Calculated properties

crystal, symmetry, system, theory, charge-state +1 formation energy (EF at the VB maximum) [eV], charge-state 0 formation energy (EF at the VB maximum) [eV], charge-state -1 formation energy (EF at the VB maximum) [eV]
h-BN, P63/mmc, "N vacancy, in the growth that favours it most", r2SCAN+rVV10 with HSE06 band edges, 2.06, 5.27, 9.55
triclinic C32H22F10N2O6, No. 2, "sulfur dopant on a fluorine site (S_F), chemical potentials from equilibrium with the compound's decomposition products, position 2i, (x, y, z) = (0.26, 0.74, 0.56)", r2SCAN+rVV10 with HSE06 band edges, -0.23, 0.39, 2.57